Computed values

ThCr2Si2-type SrCo2P2 in I4/mmm was studied in LDA (remark: doubtful), where its cell volume V (Z = 2) equals 153.4 Å³.

Pb2SnS2Te in P3m1 was studied in LDA, where its conventional cell volume (6 atoms) equals 158.6 Å³ and its volume per atom equals 26.43 Å³.